First-principles data

According to AM05, α-germanium telluride has a cell volume V (hexagonal axes, 6 atoms) of 158.2 Å³.

According to DFT (PBE), orthorhombic Cd3SSeTe (space group No. 44) has a conventional cell volume of 367.4 Å³ and a number of formula units Z of 2.